Simulation summary

Crystal	Space group	Functional	Result
CdZn3Te4	Pmm2	HSE06	unit cell volume 244.0 Å³; number of formula units Z 1; volume per atom 30.50 Å³
orthorhombic HfNi	Pmma	r2SCAN	unit cell volume (4 atoms) 63.60 Å³
V2HfTa2C5	Immm	PET-OMAD-S (machine-learned potential)	unit cell volume 207.0 Å³; number of atoms in the cell 20
spinel nickel cobalt sulfide	-	PBEsol	unit cell volume (56 atoms) 777.0 Å³; volume per atom 13.88 Å³
orthorhombic Hf4C3N	Cmmm	PBEsol	unit cell volume 192.6 Å³; number of atoms in the cell 16; volume per atom 12.04 Å³
hexagonal Y3CuAg2Sn3	P-62m	r2SCAN	unit cell volume (Z = 1) 203.9 Å³
tetragonal Sr2ErPt4Al3	P-4m2	PBEsol	unit cell volume 208.0 Å³; number of formula units Z 1
TaIrCo2	P4/mmm	optB88-vdW	unit cell volume (Z = 1) 52.55 Å³
monoclinic Zr2TaCN	C2	HSE12s	unit cell volume (Z = 4) 276.5 Å³; volume per atom 13.83 Å³
triclinic SnSi2GeO8	P1	r2SCAN	unit cell volume 181.9 Å³; number of atoms in the cell 12
tetragonal CuHfF2	I-4	r2SCAN	unit cell volume 2072 Å³; number of atoms in the cell 160
A15 Nb3Ir	-	PW91	unit cell volume 139.6 Å³; number of formula units Z 2
rhombohedral NaSbSe2	R-3m	MACE-MPA-0 (machine-learned potential)	unit cell volume (hexagonal axes, Z = 3) 319.9 Å³; volume per atom 26.66 Å³
tetragonal SrCaGaSbO6	I-4	MACE-MPA-0 (machine-learned potential)	unit cell volume (Z = 2) 247.1 Å³
orthorhombic Ca7Ge3N2	Cmmm	r2SCAN	unit cell volume (24 atoms) 532.8 Å³
monoclinic CsKCd2SPo2	Cm	PBEsol	unit cell volume 503.2 Å³; number of atoms in the cell 14
cubic Laves phase LaAl2	Fd-3m	SCAN	unit cell volume (Z = 8) 535.7 Å³
Pd5Zn2Al	I4/mmm	r2SCAN	unit cell volume 227.7 Å³; number of atoms in the cell 16; volume per atom 14.23 Å³
anti-CdI2-type Ti2O	P-3m1	GFN1-xTB (tight binding)	unit cell volume 37.61 Å³; number of atoms in the cell 3
rhombohedral CdZn3SSe3	R3m	r2SCAN	unit cell volume (hexagonal axes) 559.6 Å³; number of atoms in the cell 24
VMoN2	P-3m1	MACE-MPA-0 (machine-learned potential)	unit cell volume 38.10 Å³; number of formula units Z 1; volume per atom 9.525 Å³
NiAs-type BaO	P63/mmc	HSE06	unit cell volume (Z = 2) 81.61 Å³
Sc5P4S	I4/mmm	PBEsol	unit cell volume 357.7 Å³; number of formula units Z 2
tetragonal HfMn4Al8	I4/mmm	MACE-MPA-0 (machine-learned potential)	unit cell volume (26 atoms) 374.0 Å³